DFT results

Formula	Symmetry	Theory	Remark	Result
ordered SrMgZn0.5Hg1.5Si2	Cm, monoclinic	vdW-DF3-opt1	-	cell volume V 516.2 Å³; number of atoms in the cell 24
ScAg3Zn8	P3m1, trigonal	vdW-DF2	-	cell volume V (12 atoms) 200.0 Å³; volume per atom 16.67 Å³
LaTaO4	I-4m2	DFT-PBE	-	cell volume V 197.5 Å³; number of formula units Z 2
GaBSb2	C2/m, monoclinic	DFT (LDA)	-	cell volume V 154.7 Å³; number of atoms in the cell 8
Ba3SmRhO6	R-3c, rhombohedral	DFT-r2SCAN	-	cell volume V (hexagonal axes) 1081 Å³; number of atoms in the cell 66
WMo2	Fmmm	DFT-PBEsol	-	cell volume V 185.7 Å³; number of formula units Z 4; volume per atom 15.48 Å³
SnGe3O8	Immm, orthorhombic	MS2	-	cell volume V 244.8 Å³; number of formula units Z 2; volume per atom 10.20 Å³
YAuTe2	P-421m, tetragonal	DFT-r2SCAN	-	cell volume V 231.4 Å³; number of formula units Z 2
pyrochlore lutetium titanate	-	DFT-PBEsol	-	cell volume V (88 atoms) 989.0 Å³
Ag2RaSiS4	I-42m, tetragonal	r2SCAN+D3(BJ)	-	cell volume V 372.9 Å³; number of atoms in the cell 16
HfO	P-62m	MACE-MPA-0 (machine-learned potential)	-	cell volume V 75.65 Å³; number of formula units Z 3
La3CuGeSe7	P63, hexagonal	LAK	-	cell volume V 652.6 Å³; number of atoms in the cell 24
HgZn2SiS5	P1, triclinic	r2SCAN+rVV10	-	cell volume V 188.7 Å³; number of formula units Z 1
rock-salt AgBr	Fm-3m	PET-OMAD-S (machine-learned potential)	-	cell volume V (Z = 4) 182.9 Å³
Sn2S5	C2/m, monoclinic	DFT-PBEsol	-	cell volume V (Z = 2) 348.8 Å³
WNb5	C2/m, monoclinic	DFT-PBEsol	-	cell volume V (Z = 2) 205.6 Å³
PuOs2Si2	I4/mmm, tetragonal	DFT-r2SCAN	-	cell volume V (10 atoms) 169.5 Å³; volume per atom 16.95 Å³
Pt2Pd3Cu	P4/mmm, tetragonal	DFT-r2SCAN	-	cell volume V 86.67 Å³; number of atoms in the cell 6
RbCm(SO4)2	P2/c, monoclinic	DFT-r2SCAN	-	cell volume V 366.0 Å³; number of atoms in the cell 24; volume per atom 15.25 Å³
Si3GeC4	P3m1	PET-MAD-S 1.6 (machine-learned potential)	-	cell volume V 85.96 Å³; number of atoms in the cell 8
Mg2Ni4C	Fd-3m, cubic	DFT-r2SCAN	-	cell volume V 1262 Å³; number of atoms in the cell 112
layered perovskite Sr2VO4	-	MACE-MPA-0 (machine-learned potential)	-	cell volume V 192.4 Å³; number of atoms in the cell 14
CsCuS6	P-1, triclinic	DFT-PBE	it relaxed far from the starting structure	cell volume V (32 atoms) 934.7 Å³
uranium (U)	Cmcm, orthorhombic	BEEF-vdW	-	cell volume V (4 atoms) 80.83 Å³
ZrTiSi4	F222	DFT-PBE	-	cell volume V (24 atoms) 372.2 Å³
Ba8AuZn2	C2/m	DFT-r2SCAN	-	cell volume V (22 atoms) 969.3 Å³
RhAuAg4	Pmmm, orthorhombic	SevenNet-0 (machine-learned potential)	-	cell volume V (6 atoms) 105.0 Å³
Fe3Pt4Al	Pmmm, orthorhombic	DFT-r2SCAN	-	cell volume V 112.2 Å³; number of atoms in the cell 8
Sr2SeTe	R3m	DFT-r2SCAN	-	cell volume V (hexagonal axes) 556.0 Å³; number of formula units Z 3
RbNiV2O7	P2/c, monoclinic	PBE+U	-	cell volume V 288.0 Å³; number of atoms in the cell 22
GdPdTl	P-62m	CHGNet 0.3.0 (machine-learned potential)	-	cell volume V (Z = 3) 209.6 Å³
AuCu3	R-3m, rhombohedral	PET-OMat-S (machine-learned potential)	-	cell volume V (hexagonal axes, Z = 3) 164.5 Å³